Simulation summary

Crystal & Symmetry & System & Functional & Remark & Result \\
\hline
CoFeCaC$_{2}$ & I-4m2 & Fe-57 Mossbauer data & DFT (r2SCAN) & - & iron isomer shift referenced to α-Fe foil -0.07 mm/s; quadrupole splitting (QS) at the Fe site 0.42 mm/s; principal EFG component V$_{zz}$ at the Fe site 2.53 ×10²¹ V/m²; (V$_{xx}$ − V$_{yy}$)/V$_{zz}$ at the Fe site 0.00 \\
Ba2AuSe & Pmmn & - & r²SCAN+rVV10 & - & elastic stiffness constant C$_{44}$ 11.8 GPa; elastic stiffness constant C$_{55}$ 24.9 GPa; elastic stiffness constant C$_{66}$ 10.5 GPa \\
Mn(H$_{2}$PO$_{4}$)$_{2}$·4H$_{2}$O & P-1 & - & hybrid DFT (HSE06) & - & electronic contribution to the dielectric constant 2.32; refr. index 1.52; birefringence 0.038; sub-gap reflectivity R 0.043; electronic polarisability 17.3 Å³ per formula unit \\
GaCuLa$_{2}$S$_{5}$ & Cmc2$_{1}$ & - & DFT (r2SCAN) & - & formation energy per atom -1.7 eV/atom \\
chalcopyrite-type FeAgS$_{2}$ & - & - & DFT (r2SCAN) & - & total magnetic moment per atom 0.0 Bohr magnetons per atom \\
MoNi$_{2}$O$_{6}$ & P1 & - & r²SCAN+U & the magnetic order is undecided & highest magnetic moment on any atom 1.68 Bohr magnetons; magnetisation μ$_{0M}$ 0.04 T; magnetic energy difference ΔE = E$_{other}$ − E$_{FM}$ (lowest-energy other order) -28 meV per magnetic atom \\
CaPd4In3 & P4/mmm & - & DFT (r2SCAN) & - & Im ε$_{inter}$ at ħω = 3 eV 8.3; Im ε$_{inter}$ at ħω = 5 eV 6.0 \\
rutile SnO$_{2}$ & - & Ga atom occupying a Sn lattice site adjacent to a Ga atom occupying a Sn lattice site & DFT (r2SCAN) & - & binding energy (> 0 is attractive) for Ga$_{Sn}^{×}$ + Ga$_{Sn}^{×}$ ⇌ (Ga$_{Sn}$-Ga$_{Sn}$)$^{×}$ -0.05 eV; binding energy (> 0 is attractive) for Ga$_{Sn}$′ + Ga$_{Sn}^{×}$ ⇌ (Ga$_{Sn}$-Ga$_{Sn}$)′ 0.09 eV; binding energy (> 0 is attractive) for Ga$_{Sn}$′ + Ga$_{Sn}$′ ⇌ (Ga$_{Sn}$-Ga$_{Sn}$)′′ -0.39 eV \\
ScY$_{5}$ & Cm & - & DFT (r2SCAN) & - & principal EFG component V$_{zz}$ at the Sc site -0.35 ×10²¹ V/m²; (V$_{xx}$ − V$_{yy}$)/V$_{zz}$ at the Sc site 0.71; Sc quadrupolar coupling magnitude 1.85 MHz; position of the highest-frequency peak in the scandium NQR spectrum 0.375 MHz \\
InY$_{4}$Te$_{2}$S & I4/mmm & - & PET-OMat-S (machine-learned potential) & - & formation energy per atom -1.2 eV/atom \\
CaGeF$_{6}$ & Fm-3m & - & vdW-DF2 & - & calculated direct gap E$_{g}$,dir 5.354 eV \\
In$_{3}$AuBa$_{3}$Ge$_{2}$ & P-62m & - & DFT (r2SCAN) & - & atomic volume 29 Å³/atom \\
Tl4GeS4 & Cc & holes & HSE06+SOC & - & Seebeck coefficient S at T = 900 K and doping concentration 1e+18 cm⁻³ 739 uV/K; Seebeck coefficient S at T = 900 K and doping concentration 1e+19 cm⁻³ 540 uV/K; Seebeck coefficient S at T = 900 K and doping concentration 1e+20 cm⁻³ 341 uV/K; Seebeck coefficient S at T = 900 K and doping concentration 1e+21 cm⁻³ 138 uV/K \\
Bi_Si at the PtSi(110)/Si(111) interface & - & at a coverage of 1.3 × 10¹⁴ atoms cm⁻² & hybrid DFT (HSE06) & an idealized interface; the same calculation in r2SCAN failed its lab check & ΔE$_{seg}$ (bulk Si → interface) -1.50 eV; segregation energy E$_{seg}$ from the PtSi interior -2.07 eV; transfer energy from bulk Si to bulk PtSi 0.56 eV; change in n-type Schottky barrier height (doped − undoped) -0.05 eV \\
Be$_{2}$C$_{3}$ & Pnnm & - & DFT (r2SCAN) & - & m$_{h}$* (harmonic average over directions) 0.892 mₑ \\
GaCl2I & C2/m & at 1.5 GPa & DD-RSH-CAM & - & calculated VBM–CBM gap 5.4 eV \\
CdGe$_{2}$O$_{2}$Br$_{2}$ & C2/m & - & DFT (LDA) & - & atomic volume 19 Å³/atom \\
HfTaAu & P4/nmm & (100) surface, 5.1 Å film & DFT (PBEsol) & - & density of states within about 0.2 eV of the Fermi energy 1.014 states/eV per atom \\
Sr2YAgCu2O7 & Ima2 & - & DFT (r2SCAN) & - & density 6.02 g/cm³ \\
IrCoMo$_{4}$WTa & Pmm2 & - & MACE-MPA-0 (machine-learned potential) & - & atomic volume 15 Å³/atom \\
Ta$_{2}$Li$_{16}$ON$_{8}$(10-17) & R-3 & outermost layer N (out of LiTaN$_{2}$), subsurface Li, a half-occupied layer of Li, a half-occupied layer of Li, N, LiTaN (out of LiTaN$_{2}$) and 2 Li & DFT (r2SCAN) & - & Δz of surface N (positive away from the slab center) -0.23 angstrom \\
orthorhombic Ag$_{2}$BaSnS$_{4}$ (100) covered by cubic YB$_{12}$ (110) & - & - & r²SCAN+rVV10 with HSE06 band edges & this method failed a lab check: a barrier's change between two metals on one substrate & Schottky barrier to the conduction band 1.35 eV; Schottky barrier to the valence band -0.0321 eV \\
Ti$_{4}$Y$_{3}$LuO$_{14}$ & R-3m & - & DFT (r2SCAN) & - & shear modulus 111 GPa; Young's modulus of elasticity 282 GPa \\
tetragonal NbIr (100)/cubic LaMg$_{3}$ (100) & - & - & r²SCAN+rVV10 & - & work of separation (WoS) 3.82 J/m²; shortest film–substrate distance 2.64 angstrom; contact potential difference Φ(NbIr) − Φ(LaMg$_{3}$) 1.27 eV \\